Computed values

Within HSE06 + spin-orbit coupling, BaSrMgAs₂ (Cmc2₁) is found to have a undoped conductivity over relaxation time (a, 900 K) of 0.0012 ×10¹⁸ per Ω m s, a undoped conductivity over relaxation time (b, 900 K) of 0.00029 ×10¹⁸ per Ω m s and a undoped conductivity over relaxation time (c, 900 K) of 0.00053 ×10¹⁸ per Ω m s.

Ga₂GeTe (I4̄2d) was studied in HSE06 + spin-orbit coupling, where its undoped conductivity over relaxation time (600 K) equals 0.00016 ×10¹⁸ per Ω m s and its undoped conductivity over relaxation time (900 K) equals 0.011 ×10¹⁸ per Ω m s.

Within r2SCAN + spin-orbit coupling, AgPdO2 (P2/m) (remark: The undoped crystal's own electrons and holes change the coefficient by 10 μV/K or more up to 10¹⁸ per cm³ at 300 K, up to 10²⁰ at 600 K and up to 10²¹ at 900 K, and the second set's often at heavier doping and lower temperature too. Those values, of which some even have their sign reversed, hang on the gap, and on giving electrons and holes the same relaxation time. r2SCAN usually makes a gap too narrow. HSE06 gives these bands a gap of 1.23 eV) is found to have a undoped conductivity over relaxation time (best conducting, 300 K) of 0.055 ×10¹⁸ per Ω m s, a undoped conductivity over relaxation time (best conducting, 600 K) of 1.7 ×10¹⁸ per Ω m s, a undoped conductivity over relaxation time (best conducting, 900 K) of 6.4 ×10¹⁸ per Ω m s, a undoped conductivity over relaxation time (second, 300 K) of 0.037 ×10¹⁸ per Ω m s, a undoped conductivity over relaxation time (second, 600 K) of 1.1 ×10¹⁸ per Ω m s and a undoped conductivity over relaxation time (second, 900 K) of 4.1 ×10¹⁸ per Ω m s.

Within HSE06, In₇Te₁₀ (R32) is found to have a undoped conductivity over relaxation time (a, 900 K) of 0.00014 ×10¹⁸ per Ω m s and a undoped conductivity over relaxation time (c, 900 K) of 0.00020 ×10¹⁸ per Ω m s.

Within r2SCAN + spin-orbit coupling, CuSn₂As₃ (Cc) (remark: The undoped crystal's own electrons and holes change the coefficient by 10 μV/K or more up to 10¹⁹ per cm³ at 300 K, up to 10²⁰ at 600 K and up to 10²⁰ at 900 K, and the second set's often at heavier doping and lower temperature too. Those values, of which some even have their sign reversed, hang on the overlap, and on giving electrons and holes the same relaxation time. r2SCAN can close a real gap) is found to have a undoped conductivity over relaxation time (300 K) of 2.6 ×10¹⁸ per Ω m s, a undoped conductivity over relaxation time (600 K) of 7.0 ×10¹⁸ per Ω m s and a undoped conductivity over relaxation time (900 K) of 13 ×10¹⁸ per Ω m s.

Within HSE06 + spin-orbit coupling, CdAlSbSe (R3m) is found to have a undoped conductivity over relaxation time (600 K) of 8.3e-05 ×10¹⁸ per Ω m s and a undoped conductivity over relaxation time (900 K) of 0.0047 ×10¹⁸ per Ω m s.

Within r2SCAN + spin-orbit coupling, SrCuBi (P6₃/mmc) (remark: The undoped crystal's own electrons and holes change the coefficient by 10 μV/K or more up to 10¹⁹ per cm³ at 300 K, up to 10²⁰ at 600 K and up to 10²⁰ at 900 K, and the second set's often at heavier doping and lower temperature too. Those values, of which some even have their sign reversed, hang on the overlap, and on giving electrons and holes the same relaxation time. r2SCAN can close a real gap) is found to have a undoped conductivity over relaxation time (a, 300 K) of 9.4 ×10¹⁸ per Ω m s, a undoped conductivity over relaxation time (a, 600 K) of 14 ×10¹⁸ per Ω m s, a undoped conductivity over relaxation time (a, 900 K) of 20 ×10¹⁸ per Ω m s, a undoped conductivity over relaxation time (c, 300 K) of 1.8 ×10¹⁸ per Ω m s, a undoped conductivity over relaxation time (c, 600 K) of 2.9 ×10¹⁸ per Ω m s and a undoped conductivity over relaxation time (c, 900 K) of 4.5 ×10¹⁸ per Ω m s.

Within r2SCAN + spin-orbit coupling, YCu2ScTe4 (P2/m) (remark: The undoped crystal's own electrons and holes change the coefficient by 10 μV/K or more up to 10¹⁸ per cm³ at 300 K, up to 10¹⁹ at 600 K and up to 10²⁰ at 900 K, and the second set's often at heavier doping and lower temperature too. Those values hang on the gap, and on giving electrons and holes the same relaxation time. r2SCAN usually makes a gap too narrow. HSE06 gives these bands a gap of 0.49 eV) is found to have a undoped conductivity over relaxation time (best conducting, 300 K) of 0.12 ×10¹⁸ per Ω m s, a undoped conductivity over relaxation time (best conducting, 600 K) of 1.1 ×10¹⁸ per Ω m s, a undoped conductivity over relaxation time (best conducting, 900 K) of 2.8 ×10¹⁸ per Ω m s, a undoped conductivity over relaxation time (second, 300 K) of 0.049 ×10¹⁸ per Ω m s, a undoped conductivity over relaxation time (second, 600 K) of 0.52 ×10¹⁸ per Ω m s and a undoped conductivity over relaxation time (second, 900 K) of 1.6 ×10¹⁸ per Ω m s.

Ba₃SrGe₂ (Ibam) was studied in r2SCAN + spin-orbit coupling (remark: The undoped crystal's own electrons and holes change the coefficient by 10 μV/K or more up to 10¹⁹ per cm³ at 300 K, up to 10¹⁹ at 600 K and up to 10²⁰ at 900 K, and the second set's often at heavier doping and lower temperature too. Those values, of which some even have their sign reversed, hang on the gap, and on giving electrons and holes the same relaxation time. r2SCAN usually makes a gap too narrow. HSE06 gives these bands a gap of 0.24 eV), where its undoped conductivity over relaxation time (a, 300 K) equals 0.27 ×10¹⁸ per Ω m s, its undoped conductivity over relaxation time (a, 600 K) equals 1.6 ×10¹⁸ per Ω m s, its undoped conductivity over relaxation time (a, 900 K) equals 3.8 ×10¹⁸ per Ω m s, its undoped conductivity over relaxation time (b, 300 K) equals 0.031 ×10¹⁸ per Ω m s, its undoped conductivity over relaxation time (b, 600 K) equals 0.24 ×10¹⁸ per Ω m s and its undoped conductivity over relaxation time (b, 900 K) equals 0.65 ×10¹⁸ per Ω m s.

Ba₆TeSe₃S₂ (C2/m) was studied in r2SCAN + spin-orbit coupling, where its undoped conductivity over relaxation time (900 K) equals 4.3e-05 ×10¹⁸ per Ω m s.

Within r2SCAN + spin-orbit coupling, Ag₃AsO₄ (C2/c) (remark: The undoped crystal's own electrons and holes change the coefficient by 10 μV/K or more up to 10¹⁹ per cm³ at 600 K and up to 10²⁰ at 900 K, and the second set's often at heavier doping and lower temperature too. Those values, of which some even have their sign reversed, hang on the gap, and on giving electrons and holes the same relaxation time. r2SCAN usually makes a gap too narrow. HSE06 gives these bands a gap of 1.28 eV) is found to have a undoped conductivity over relaxation time (third, 600 K) of 0.13 ×10¹⁸ per Ω m s and a undoped conductivity over relaxation time (third, 900 K) of 0.75 ×10¹⁸ per Ω m s.

ZrSe₃ (Cmcm) was studied in r2SCAN + spin-orbit coupling (remark: The undoped crystal's own electrons and holes change the coefficient by 10 μV/K or more up to 10¹⁹ per cm³ at 600 K and up to 10²⁰ at 900 K, and the second set's often at heavier doping and lower temperature too. Those values, of which some even have their sign reversed, hang on the gap, and on giving electrons and holes the same relaxation time. r2SCAN usually makes a gap too narrow), where its undoped conductivity over relaxation time (300 K) equals 0.00020 ×10¹⁸ per Ω m s, its undoped conductivity over relaxation time (600 K) equals 0.088 ×10¹⁸ per Ω m s and its undoped conductivity over relaxation time (900 K) equals 0.85 ×10¹⁸ per Ω m s.

Within r2SCAN + spin-orbit coupling, BaMg₅Si₃ (Cmcm) (remark: The undoped crystal's own electrons and holes change the coefficient by 10 μV/K or more up to 10¹⁹ per cm³ at 300 K, up to 10²⁰ at 600 K and up to 10²⁰ at 900 K, and the second set's often at heavier doping and lower temperature too. Those values, of which some even have their sign reversed, hang on the overlap, and on giving electrons and holes the same relaxation time. r2SCAN can close a real gap. HSE06 gives these bands a gap of 0.07 eV) is found to have a undoped conductivity over relaxation time (a, 300 K) of 2.5 ×10¹⁸ per Ω m s, a undoped conductivity over relaxation time (a, 600 K) of 8.0 ×10¹⁸ per Ω m s, a undoped conductivity over relaxation time (a, 900 K) of 16 ×10¹⁸ per Ω m s, a undoped conductivity over relaxation time (b, 300 K) of 4.9 ×10¹⁸ per Ω m s, a undoped conductivity over relaxation time (b, 600 K) of 11 ×10¹⁸ per Ω m s and a undoped conductivity over relaxation time (b, 900 K) of 18 ×10¹⁸ per Ω m s.

Within r2SCAN + spin-orbit coupling, MgHg₂CdSe₄ (I4̄2m) (remark: The undoped crystal's own electrons and holes change the coefficient by 10 μV/K or more up to 10¹⁸ per cm³ at 600 K and up to 10¹⁹ at 900 K, and the second set's often at heavier doping and lower temperature too. Those values, of which some even have their sign reversed, hang on the gap, and on giving electrons and holes the same relaxation time. r2SCAN usually makes a gap too narrow. HSE06 gives these bands a gap of 1.03 eV) is found to have a undoped conductivity over relaxation time (a, 600 K) of 0.013 ×10¹⁸ per Ω m s, a undoped conductivity over relaxation time (a, 900 K) of 0.16 ×10¹⁸ per Ω m s, a undoped conductivity over relaxation time (c, 600 K) of 0.012 ×10¹⁸ per Ω m s and a undoped conductivity over relaxation time (c, 900 K) of 0.15 ×10¹⁸ per Ω m s.

Within r2SCAN + spin-orbit coupling, Se₂S (P1) (remark: The undoped crystal's own electrons and holes change the coefficient by 10 μV/K or more up to 10¹⁸ per cm³ at 900 K, and the second set's often at heavier doping and lower temperature too. Those values hang on the gap, and on giving electrons and holes the same relaxation time. r2SCAN usually makes a gap too narrow. HSE06 gives these bands a gap of 1.95 eV) is found to have a undoped conductivity over relaxation time (best conducting, 900 K) of 0.0060 ×10¹⁸ per Ω m s, a undoped conductivity over relaxation time (second, 900 K) of 0.0030 ×10¹⁸ per Ω m s and a undoped conductivity over relaxation time (third, 900 K) of 0.00093 ×10¹⁸ per Ω m s.

Sr₂ZnZrS₅ (Cmc2₁) was studied in r2SCAN + spin-orbit coupling (remark: The undoped crystal's own electrons and holes change the coefficient by 10 μV/K or more up to 10¹⁸ per cm³ at 900 K, and the second set's often at heavier doping and lower temperature too. Those values hang on the gap, and on giving electrons and holes the same relaxation time. r2SCAN usually makes a gap too narrow. HSE06 gives these bands a gap of 1.73 eV), where its undoped conductivity over relaxation time (600 K) equals 5.6e-05 ×10¹⁸ per Ω m s and its undoped conductivity over relaxation time (900 K) equals 0.0050 ×10¹⁸ per Ω m s.

InSiP3 (Pnma) was studied in r2SCAN + spin-orbit coupling (remark: The undoped crystal's own electrons and holes change the coefficient by 10 μV/K or more up to 10¹⁸ per cm³ at 300 K, up to 10¹⁹ at 600 K and up to 10²⁰ at 900 K, and the second set's often at heavier doping and lower temperature too. Those values, of which some even have their sign reversed, hang on the gap, and on giving electrons and holes the same relaxation time. r2SCAN usually makes a gap too narrow. HSE06 gives these bands a gap of 0.50 eV), where its undoped conductivity over relaxation time (300 K) equals 0.069 ×10¹⁸ per Ω m s, its undoped conductivity over relaxation time (600 K) equals 0.98 ×10¹⁸ per Ω m s and its undoped conductivity over relaxation time (900 K) equals 3.1 ×10¹⁸ per Ω m s.

InSiTe (R3̄m) was studied in r2SCAN + spin-orbit coupling (remark: The undoped crystal's own electrons and holes change the coefficient by 10 μV/K or more up to 10¹⁸ per cm³ at 600 K and up to 10¹⁹ at 900 K, and the second set's often at heavier doping and lower temperature too. Those values, of which some even have their sign reversed, hang on the gap, and on giving electrons and holes the same relaxation time. r2SCAN usually makes a gap too narrow. HSE06 gives these bands a gap of 0.78 eV), where its undoped conductivity over relaxation time (a, 300 K) equals 9.4e-05 ×10¹⁸ per Ω m s, its undoped conductivity over relaxation time (a, 600 K) equals 0.036 ×10¹⁸ per Ω m s, its undoped conductivity over relaxation time (a, 900 K) equals 0.36 ×10¹⁸ per Ω m s, its undoped conductivity over relaxation time (c, 300 K) equals 8.4e-05 ×10¹⁸ per Ω m s, its undoped conductivity over relaxation time (c, 600 K) equals 0.034 ×10¹⁸ per Ω m s and its undoped conductivity over relaxation time (c, 900 K) equals 0.35 ×10¹⁸ per Ω m s.

Ti₃Ni₄Bi₂Sb₂ (I4̄2m) was studied in r2SCAN + spin-orbit coupling (remark: The undoped crystal's own electrons and holes change the coefficient by 10 μV/K or more up to 10¹⁹ per cm³ at 600 K and up to 10²⁰ at 900 K, and the second set's often at heavier doping and lower temperature too. Those values, of which some even have their sign reversed, hang on the gap, and on giving electrons and holes the same relaxation time. HSE06 gives these bands a gap of 0.63 eV), where its undoped conductivity over relaxation time (300 K) equals 7.2e-05 ×10¹⁸ per Ω m s, its undoped conductivity over relaxation time (600 K) equals 0.044 ×10¹⁸ per Ω m s and its undoped conductivity over relaxation time (900 K) equals 0.47 ×10¹⁸ per Ω m s.

Cu4TiS4 (I-42m) was studied in r2SCAN + spin-orbit coupling, where its undoped conductivity over relaxation time (a, 900 K) equals 0.00091 ×10¹⁸ per Ω m s and its undoped conductivity over relaxation time (c, 900 K) equals 0.0012 ×10¹⁸ per Ω m s.

BaMg₄Si₃ (P4/mmm) was studied in r2SCAN + spin-orbit coupling (remark: The undoped crystal's own electrons and holes change the coefficient by 10 μV/K or more up to 10²¹ per cm³ at 300 K, up to 10²¹ at 600 K and up to 10²¹ at 900 K, and the second set's often at heavier doping and lower temperature too. Those values hang on the overlap, and on giving electrons and holes the same relaxation time. r2SCAN can close a real gap. HSE06 gives these bands no gap), where its undoped conductivity over relaxation time (a, 300 K) equals 42 ×10¹⁸ per Ω m s, its undoped conductivity over relaxation time (a, 600 K) equals 48 ×10¹⁸ per Ω m s, its undoped conductivity over relaxation time (a, 900 K) equals 56 ×10¹⁸ per Ω m s, its undoped conductivity over relaxation time (c, 300 K) equals 19 ×10¹⁸ per Ω m s, its undoped conductivity over relaxation time (c, 600 K) equals 20 ×10¹⁸ per Ω m s and its undoped conductivity over relaxation time (c, 900 K) equals 23 ×10¹⁸ per Ω m s.

TiS3 (Cmcm) was studied in HSE06 + spin-orbit coupling, where its undoped conductivity over relaxation time (a, 600 K) equals 0.00036 ×10¹⁸ per Ω m s, its undoped conductivity over relaxation time (a, 900 K) equals 0.015 ×10¹⁸ per Ω m s, its undoped conductivity over relaxation time (b, 600 K) equals 6.9e-05 ×10¹⁸ per Ω m s, its undoped conductivity over relaxation time (b, 900 K) equals 0.0026 ×10¹⁸ per Ω m s, its undoped conductivity over relaxation time (c, 600 K) equals 0.00049 ×10¹⁸ per Ω m s and its undoped conductivity over relaxation time (c, 900 K) equals 0.025 ×10¹⁸ per Ω m s.

Within HSE06 + spin-orbit coupling, CuInS₂ (Pna2₁) is found to have a undoped conductivity over relaxation time (a, 900 K) of 0.0032 ×10¹⁸ per Ω m s, a undoped conductivity over relaxation time (b, 900 K) of 0.0035 ×10¹⁸ per Ω m s and a undoped conductivity over relaxation time (c, 900 K) of 0.0040 ×10¹⁸ per Ω m s.

Within r2SCAN + spin-orbit coupling, BiGeTe₃ (C2/m) (remark: The undoped crystal's own electrons and holes change the coefficient by 10 μV/K or more up to 10²⁰ per cm³ at 300 K, up to 10²¹ at 600 K and up to 10²¹ at 900 K, and the second set's often at heavier doping and lower temperature too. Those values, of which some even have their sign reversed, hang on the overlap, and on giving electrons and holes the same relaxation time. r2SCAN can close a real gap. HSE06 gives these bands no gap) is found to have a undoped conductivity over relaxation time (best conducting, 600 K) of 53 ×10¹⁸ per Ω m s and a undoped conductivity over relaxation time (best conducting, 900 K) of 80 ×10¹⁸ per Ω m s.